Calculated properties

pyrite-type MgSe2 (space group Pa-3)
functional: G0W0 with spin-orbit coupling
computed energy gap: 3.24 eV

Sc2Sb2Se3Te3 (space group Pm)
functional: HSE06+D3
computed smallest valence-to-conduction band gap at the same k-point: 0.759 eV

Ga12CrDy4 (space group #229)
functional: r2SCAN
absorption cross section per unit volume of a small sphere in water from 400 to 700 nm: 12 μm²/μm³
absorption cross section per unit volume of a small sphere in water from 700 to 1350 nm: 3.8 μm²/μm³

CoCaPoO5 (space group #15)
functional: HSE06
computed direct band gap: 0.92 eV
computed band gap with SOC: 0.88 eV

TiY4Si2O9F6 (space group #63)
functional: r2SCAN
band center of the strongest IR absorption: 516 cm^-1
maximum IR mode intensity: 1686 km/mol
sum of IR intensities: 17448 km/mol
maximum polar-mode LO frequency ω_LO: 1001 cm^-1

Ag7MgSr2 (space group #115)
functional: r2SCAN
electron occupation of the 4d subshell per silver atom: 9.9
E_F-referenced center of mass of the occupied Ag 4d partial DOS: -4.90 eV

Au7Pd2 (space group #162)
functional: r2SCAN
Fermi-level DOS projected onto Pd 4d orbitals (per eV per Pd atom): 0.42
Fermi-level DOS projected onto Au 5d orbitals (per eV per Au atom): 0.087

1L PbI2 on a RuAl(110) electrode
functional: r2SCAN+rVV10 with HSE06 band edges
remark: the sheet didn't stay whole; this method failed a lab check: a barrier's change between two contacts, against spectra
p-type barrier height: 2.085 eV

SrCuAs(0001)/Se(10-10) heterointerface
functional: r2SCAN+rVV10 with HSE06 band edges
valence band offset (SrCuAs relative to Se): 0.478 eV
conduction band offset (SrCuAs relative to Se): -0.573 eV

Sc2PoS2 (space group Immm)
functional: r2SCAN+rVV10
principal EFG component V_zz at the Sc site: 1.04 ×10²¹ V/m²
asymmetry parameter of the electric field gradient at Sc: 0.90
magnitude of the Sc quadrupole coupling constant: 5.54 MHz
highest pure quadrupole resonance frequency of scandium: 1.08 MHz
principal EFG component V_zz at the Po site: -13.3 ×10²¹ V/m²
asymmetry parameter of the electric field gradient at Po: 0.47

Cu2Nb (space group #191)
functional: r2SCAN
resistivity ρ at 300 K: 9.5 μΩ cm

Zn2Rh4FeGe (space group #123)
functional: r2SCAN
L*: 78
a* coordinate in CIELAB color space: 1
colour coordinate b*: -3
chroma in the CIE L*a*b* colour space: 3